{"compound": "Y₂Cu₃Ga₅", "space_group": "Ibam", "method": "DFT-r2SCAN", "absorption of a small sphere in water (400 to 700 nm) [μm²/μm³]": 16, "absorption of a small sphere in water (700 to 1350 nm) [μm²/μm³]": 6.7}
{"compound": "NH₄Te₂", "space_group": "I-42m", "method": "r²SCAN+rVV10", "absorption of a small sphere in water (400 to 700 nm) [μm²/μm³]": 15, "absorption of a small sphere in water (700 to 1350 nm) [μm²/μm³]": 0.38}
{"compound": "Ag₄Zn₃", "space_group": "P6/mmm", "method": "DFT-r2SCAN", "absorption of a small sphere in water (400 to 700 nm) [μm²/μm³]": 15, "absorption of a small sphere in water (700 to 1350 nm) [μm²/μm³]": 4.1}
{"compound": "Zr2Cu3Ga4", "space_group": "Cmce", "method": "DFT-r2SCAN", "absorption of a small sphere in water (400 to 700 nm) [μm²/μm³]": 15, "absorption of a small sphere in water (700 to 1350 nm) [μm²/μm³]": 5.3}